First-principles data

MgCdGe2As4 (I-4)
functional: LDA
cell volume V (16 atoms): 390.7 Å³
volume per atom: 24.42 Å³

Ag3CuS2 (Pmmn)
functional: r²SCAN
unit cell volume: 242.8 Å³
number of formula units Z: 2

RbCl2 (I4/mmm)
functional: r²SCAN
unit cell volume (12 atoms): 423.5 Å³

YSc2In2N5 (Cm)
functional: GGA-PBEsol
unit-cell volume (Z = 2): 247.7 Å³